monoclinic Cl6CrCsCu (space group C2, #5) by r²SCAN+U+rVV10 -> DOS effective mass md* of the conduction band 17 mₑ, conduction band effective density of states Nc at 300 K 1.7e+21 cm^-3, splitting between the lowest CB and the next like-spin CB 1.32 eV, density-of-states mass md* for holes 17 mₑ, Nv at 300 K 1.7e+21 cm^-3, VB1–VB2 splitting in the spin channel of the VBM 0.34 eV
orthorhombic Br5CK2OOs (space group Pnma, #62) by r²SCAN+rVV10 -> DOS effective mass md* of the conduction band 18 mₑ, conduction band effective density of states Nc at 300 K 1.9e+21 cm^-3, splitting between the lowest CB and the next like-spin CB 0.00 eV, hole effective mass 3.3 mₑ, density-of-states mass md* for holes 6.2 mₑ, Nv at 300 K 3.9e+20 cm^-3
monoclinic C6H16I2N2Pt (space group C2/c, #15) by r²SCAN+rVV10 -> DOS effective mass md* of the conduction band 2.1 mₑ, conduction band effective density of states Nc at 300 K 7.8e+19 cm^-3, energy difference between the first and second conduction bands 0.33 eV, hole effective mass 6.8 mₑ, density-of-states mass md* for holes 7.4 mₑ, Nv at 300 K 5.1e+20 cm^-3
trigonal Sb4SnTe7 (space group P-3m1, #164) by r²SCAN+rVV10 -> DOS effective mass md* of the conduction band 0.67 mₑ, conduction band effective density of states Nc at 300 K 1.4e+19 cm^-3, energy difference between the first and second conduction bands 0.01 eV, hole effective mass 0.11 mₑ, density-of-states mass md* for holes 0.10 mₑ, Nv at 300 K 8.5e+17 cm^-3
monoclinic S2Se2SnSr2 (space group P2_1/m, #11) by r²SCAN+rVV10 -> DOS effective mass md* of the conduction band 0.62 mₑ, conduction band effective density of states Nc at 300 K 1.2e+19 cm^-3, energy difference between the first and second conduction bands 0.10 eV, hole effective mass 0.65 mₑ, density-of-states mass md* for holes 0.87 mₑ, Nv at 300 K 2e+19 cm^-3
monoclinic Ag3F9Hf (space group Cc, #9) by r²SCAN -> DOS effective mass md* of the conduction band 12 mₑ, conduction band effective density of states Nc at 300 K 1.1e+21 cm^-3, splitting between the lowest CB and the next like-spin CB 0.32 eV, hole effective mass 12 mₑ, density-of-states mass md* for holes 9.9 mₑ, Nv at 300 K 7.8e+20 cm^-3
SmDyEr2N4 (space group P2/m) by r²SCAN -> DOS effective mass md* of the conduction band 0.45 mₑ, conduction band effective density of states Nc at 300 K 7.5e+18 cm^-3, energy difference between the first and second conduction bands 0.02 eV, hole effective mass 0.48 mₑ, density-of-states mass md* for holes 0.97 mₑ, Nv at 300 K 2.4e+19 cm^-3
triclinic C17H11BrN2 (space group P-1, #2) by r²SCAN+rVV10 -> DOS effective mass md* of the conduction band 3.2 mₑ, conduction band effective density of states Nc at 300 K 1.4e+20 cm^-3, energy difference between the first and second conduction bands 0.34 eV, hole effective mass 5.3 mₑ, density-of-states mass md* for holes 6.0 mₑ, Nv at 300 K 3.7e+20 cm^-3
C12H8Br2O2S (space group C2/c) by r²SCAN+rVV10 -> DOS effective mass md* of the conduction band 7.3 mₑ, conduction band effective density of states Nc at 300 K 5e+20 cm^-3, energy difference between the first and second conduction bands 0.00 eV, hole effective mass 4.3 mₑ, density-of-states mass md* for holes 9.9 mₑ, Nv at 300 K 7.8e+20 cm^-3
Cs2AgPuI6 (space group C2/m) by r²SCAN+rVV10 -> DOS effective mass md* of the conduction band 11 mₑ, conduction band effective density of states Nc at 300 K 8.6e+20 cm^-3, splitting between the lowest CB and the next like-spin CB 0.00 eV, energy of the opposite-spin conduction band minimum above the CBM 1.54 eV, density-of-states mass md* for holes 16 mₑ, Nv at 300 K 1.5e+21 cm^-3
trigonal CsKO3Po (space group P-3m1, #164) by r²SCAN -> DOS effective mass md* of the conduction band 2.2 mₑ, conduction band effective density of states Nc at 300 K 8.4e+19 cm^-3, energy difference between the first and second conduction bands 0.68 eV, hole effective mass 4.5 mₑ, density-of-states mass md* for holes 8.3 mₑ, Nv at 300 K 6e+20 cm^-3
monoclinic Ho2Rb3S6Y (space group C2/m, #12) by r²SCAN+rVV10 -> DOS effective mass md* of the conduction band 1.3 mₑ, conduction band effective density of states Nc at 300 K 3.9e+19 cm^-3, energy difference between the first and second conduction bands 0.49 eV, hole effective mass 0.91 mₑ, density-of-states mass md* for holes 1.8 mₑ, Nv at 300 K 5.9e+19 cm^-3
monoclinic La2MgMoO6 (space group P2_1/c, #14) by r²SCAN+U -> DOS effective mass md* of the conduction band 10 mₑ, conduction band effective density of states Nc at 300 K 8e+20 cm^-3, splitting between the lowest CB and the next like-spin CB 0.00 eV, hole effective mass 6.3 mₑ, density-of-states mass md* for holes 7.4 mₑ, Nv at 300 K 5.1e+20 cm^-3
monoclinic B2KO6Sb (space group Cc, #9) by r²SCAN -> DOS effective mass md* of the conduction band 0.65 mₑ, conduction band effective density of states Nc at 300 K 1.3e+19 cm^-3, energy difference between the first and second conduction bands 2.63 eV, hole effective mass 5.2 mₑ, density-of-states mass md* for holes 5.6 mₑ, Nv at 300 K 3.3e+20 cm^-3
monoclinic As2KNpO8 (space group C2/m, #12) by r²SCAN -> DOS effective mass md* of the conduction band 7.5 mₑ, conduction band effective density of states Nc at 300 K 5.2e+20 cm^-3, splitting between the lowest CB and the next like-spin CB 0.00 eV, energy of the opposite-spin conduction band minimum above the CBM 0.56 eV, hole effective mass 6.3 mₑ, density-of-states mass md* for holes 6.6 mₑ
monoclinic Bi2Cs3PuS6 (space group C2/m, #12) by r²SCAN+rVV10 -> DOS effective mass md* of the conduction band 8.7 mₑ, conduction band effective density of states Nc at 300 K 6.4e+20 cm^-3, splitting between the lowest CB and the next like-spin CB 0.00 eV, energy of the opposite-spin conduction band minimum above the CBM 0.31 eV, density-of-states mass md* for holes 17 mₑ, Nv at 300 K 1.8e+21 cm^-3